Crystal & Symmetry & Functional & Result \\
\hline
Ba2 Ni1 O6 Sc2 & I4mm & PBE+U & conventional cell volume (22 atoms) 346.5 Å³; volume per atom 15.75 Å³ \\
Bi1 La1 Rb2 Se4 & P2/m & vdW-DF3-opt1 & conventional cell volume 257.6 Å³; number of formula units Z 1 \\
rock-salt nickel oxide & - & r2SCAN+U & conventional cell volume 73.20 Å³; number of formula units Z 4 \\
As4 Mg1 Pb2 Zn1 & I-4 & HSE06 & conventional cell volume 444.6 Å³; number of formula units Z 2; volume per atom 27.79 Å³ \\
Ba3 Dy2 P4 S16 & Pbcn & HSE06+D3 & conventional cell volume 2366 Å³; number of atoms in the cell 100 \\
ordered PtSe0.25S0.75 & I-42m & PBEsol & conventional cell volume (16 atoms) 304.5 Å³; volume per atom 19.03 Å³ \\
Cl1 Co1 Se1 & P-3m1 & r2SCAN+rVV10 & conventional cell volume (6 atoms) 112.3 Å³ \\
Ba1 La1 Na3 O4 & P21/m & r2SCAN & conventional cell volume 309.4 Å³; number of formula units Z 2 \\
Cs2ZnSnTe4 & I-42m & r2SCAN & conventional cell volume 626.9 Å³; number of atoms in the cell 16 \\
Zr4Nb3 & I4/mmm & HSE06 & conventional cell volume 289.0 Å³; number of formula units Z 2 \\
lithium niobate-type TiFeO3 & - & PBEsol & conventional cell volume (hexagonal axes) 303.1 Å³; number of atoms in the cell 30; volume per atom 10.10 Å³ \\
Bi1 Co1 O6 Pt1 & P-31c & r2SCAN+U & conventional cell volume 203.0 Å³; number of formula units Z 2 \\
Ca1 Cl1 Cs1 I3 Rb1 & Imm2 & MS-B86bl & conventional cell volume (Z = 2) 696.1 Å³ \\
O6 Pb3 Ti1 & P4/mmm & PBEsol & conventional cell volume 136.2 Å³; number of atoms in the cell 10 \\
Cu6 Sn1 Zn1 & Cmcm & r2SCAN & conventional cell volume (96 atoms) 1280 Å³ \\
Al1 N1 Sn1 & P-3m1 & r2SCAN+rVV10 & conventional cell volume (Z = 2) 113.8 Å³ \\